Calculated properties

According to HSE06, InGeSbTe3 [P3m1] (on the lattice of InGeGaTe3) has a calculated energy band gap of 0.00 eV.

At the LC-ωPBE level, Zn₄MgS₄Se [R3m, rhombohedral] ((0001) in-plane biaxial strain of +3%) shows a calculated energy band gap of 7.50 eV.

At the r²SCAN level, La2Si2O7 [P21/c] shows an elastic constant C44 of 45.5 GPa, an elastic constant C55 of 57.0 GPa, an elastic constant C66 of 58.7 GPa, an elastic constant C15 of -10.8 GPa, an elastic constant C25 of -18.8 GPa and an elastic constant C35 of 33.2 GPa.

According to r2SCAN with spin–orbit coupling, TaCu₃Se₂S₂ [Cmm2, orthorhombic] has an undoped electrical conductivity over relaxation time at 900 K of 0.00012 ×10¹⁸ per Ω m s.

At the HSE06 level, BaHCl [P4/nmm] shows a calculated minimum direct band gap of 4.44 eV and a calculated energy gap including spin-orbit interaction of 4.43 eV.

At the r2SCAN+rVV10 level, a-Si₀.₅B₀.₁N₀.₁₃H₀.₂₇ (ρ = 1.971 g/cm³) (remark: a learned potential made the glass; this method failed its lab check; its conductivities tend to be low) shows a vibrational thermal conductivity at 100 K in the Allen–Feldman model of 0.322 W/mK, a vibrational thermal conductivity at 150 K in the Allen–Feldman model of 0.425 W/mK, a vibrational thermal conductivity at 200 K in the Allen–Feldman model of 0.488 W/mK, a vibrational thermal conductivity at 250 K in the Allen–Feldman model of 0.527 W/mK, a vibrational thermal conductivity at 400 K in the Allen–Feldman model of 0.582 W/mK and a vibrational thermal conductivity at 500 K in the Allen–Feldman model of 0.598 W/mK.

According to r2SCAN+rVV10, the silver tin selenide AgSn₄Se₅ [I4/m, tetragonal] has a product of resistivity and electron mean free path along the least favourable axis of 42.4 ×10⁻¹⁶ Ω m².

At the r²SCAN level, Zn₂Al₃ intermetallic [R-3m, rhombohedral] shows a ρλ figure of merit for c-axis transport of 6.533 10⁻¹⁶ Ω m².

At the r²SCAN level, the yttrium ruthenium iridium boride YRuIr₂B [P4/mmm, tetragonal] shows a real part of the relative permittivity at 633 nm of 14 and an imaginary part of the dielectric function at 633 nm of 15.

At the r2SCAN+rVV10 level, the francium sodium aluminum antimonide Fr₂NaAlSb₂ [Ibam, orthorhombic] shows a ΔH_f of -0.60 eV per atom.

At the derived from HSE06, and from the study of self-trapping (r2SCAN, with the carrier's self-interaction removed), with any spin-orbit correction level, Sr₂ZrSnB₄O₁₂ [R-3, rhombohedral] shows a calculated bandgap with any SOC correction, minus the depth of the electron polaron level of 3.27 eV.

At the r²SCAN level, Cu₃Sr₂O₄I₂ [I4/mmm, tetragonal] shows a hull distance of 18 meV atom⁻¹, a cohesive energy (E_coh) of 4.17 eV per atom, a theoretical density of 5.13 g cm⁻³ and a formation energy per atom including spin-orbit coupling of -1.511 eV per atom.

According to r2SCAN+U+rVV10, the rubidium lithium vanadium bromide Rb₂LiVBr₆ [C2/m, monoclinic] has a hull distance of 0.0 meV atom⁻¹ and a theoretical density of 4.02 g cm⁻³.

According to r²SCAN, TaNb₅Ir₂ intermetallic [P-4m2, tetragonal] has a product of resistivity and electron mean free path along the least favourable axis of 15.1 ×10⁻¹⁶ Ω m².

At the r2SCAN with HSE06 band edges level, the tellurium vacancy (VTe) in Mg₃TeO₆ [R-3, rhombohedral] (3b site (0, 0, 0.5)) shows a number of unpaired electrons in the +4 charge state of 0.00, a number of unpaired electrons in the +3 charge state of 1, a number of unpaired electrons in the +2 charge state of 0.00, a number of unpaired electrons in the +1 charge state of 1, a number of unpaired electrons in the 0 charge state of 0.00 and a number of unpaired electrons in the -2 charge state of 0.00.

At the r2SCAN+rVV10 level, the Y (0001)/Sc₂O₃ (110) interface (remark: this method failed a lab check: a work of adhesion's change between two substrates) shows a W_sep of 1.73 J m-2, an adhesion energy W_ad (capped at twice the metal's surface energy) of 1.73 J m-2 and a contact angle of 64.3 °.

At the r²SCAN level, Cu₂TeS [R3m, rhombohedral] shows an imaginary part of the interband dielectric function at 0.5 eV of 56, an imaginary part of the interband dielectric function at 0.75 eV of 26, an imaginary part of the interband dielectric function at 1 eV of 12, an imaginary part of the interband dielectric function at 1.25 eV of 6.7, an imaginary part of the interband dielectric function at 1.5 eV of 3.8 and an imaginary part of the interband dielectric function at 2 eV of 2.1.

According to r²SCAN, LaCu2Au4 [Pnma] has a mean atomic volume of 18.3 Å3/atom.

At the PBEsol level, Ta₅VCo₁₀ intermetallic [Immm, orthorhombic] ((001) in-plane biaxial strain of -1.5%) shows a total magnetic moment per atom of 0.00 μB per atom.

According to r²SCAN, the hafnium zirconium oxide Hf₂ZrO [Pnna, orthorhombic] has a Fermi-level DOS projected onto Hf 5d orbitals (per eV per Hf atom) of 0.48, a Fermi-level DOS projected onto Zr 4d orbitals (per eV per Zr atom) of 0.50 and a Fermi-level DOS projected onto O 2p orbitals (per eV per O atom) of 0.030.

According to r²SCAN, In2O(PO4) [P-1] has a B_0 of 98 GPa.

According to r2SCAN shifted to the HSE06 gap, the lithium terbium erbium selenide Li₃TbEr₂Se₆ [C2/m, monoclinic] has a refractive index at 589 nm normal to the ab plane of 2.53, an index of refraction for a-polarized light (589 nm) of 2.68 and a refractive index at 589 nm for light polarized along b of 2.68.

At the HSE06 level, Ti₃Zn₂Ga intermetallic [P4/mmm, tetragonal] ((001) in-plane biaxial strain of +0.75%) shows a lowest ω_opt(Γ) (< 0 if imaginary) of 104.1 1/cm.

At the r²SCAN level, the zirconium niobium silver antimonide ZrNbAg₁₂Sb₂ [I4/mmm, tetragonal] shows a density of states N(E) averaged over approximately E_F ± 0.4 eV of 0.610 states/eV per atom, a G_H of 16.67 GPa, a Hill-averaged Young's modulus of 47.29 GPa, a stiffness matrix element C11 of 102.2 GPa, a stiffness matrix element C12 of 94.11 GPa and a stiffness matrix element C13 of 88.43 GPa.

According to r2SCAN with HSE06 band edges, a nitrogen substitutional on oxygen (NO) in Al₂SrSb₂O₇ [R32, rhombohedral] (18f position, fractional coordinates -0.0, 0.61, 0.07, synthesis conditions most favouring the defect) has a formation energy for E_F in the middle of the band gap of 3.36 eV.

At the r2SCAN with HSE06 band edges level, an aluminum substitutional on zinc (AlZn) in ZnSr₂Si₂O₇ [P-42₁m, tetragonal] shows a (+1/-1) thermodynamic transition level above the valence band edge of 5.59 eV and a (+1/-1) thermodynamic transition level below the conduction band edge of 0.22 eV.

According to r2SCAN+rVV10, a two-dimensional (2D) nanosheet of Bi₄Sb₂Se₄Te₅ [Cm, monoclinic] (1-layer slab) (remark: doubtful) has a conduction band minimum below the vacuum level of 4.55 eV.

According to G0W0 with spin-orbit coupling, HfGeO4 [I41/a] has a calculated energy band gap of 6.88 eV.

At the r²SCAN level, the niobium palladium arsenide Nb₉PdAs₇ [P-6, hexagonal] shows a density of states at the Fermi level of 0.43 per eV per atom.

According to r2SCAN with HSE06 band edges, a chlorine substitutional on sulfur (ClS) in Cu₂AgPS₄ [I-42m, tetragonal] has a number of unpaired electrons in the +1 charge state of 0.00, a number of unpaired electrons in the 0 charge state of 1 and a number of unpaired electrons in the -1 charge state of 0.00.

According to r2SCAN+rVV10, a zinc substitutional on cobalt (ZnCo) in gold cobalt oxide AuCoO₂ [P6₃/mmc, hexagonal] (1 of 8 replaced) (remark: doubtful: the moment doesn't fit the electron count, so bands are partly filled on this k-mesh) has a cell spin magnetic moment of 0.749 μB and a maximum local spin moment of 0.057 μB.

At the r2SCAN+rVV10 level, Sr2CaAsN [Imma] shows a nearest-neighbour bond length d(Ca–N) of 2.40 angstrom, a nearest-neighbour bond length d(Sr–N) of 2.56 angstrom and a nearest-neighbour bond length d(Ca–As) of 3.01 angstrom.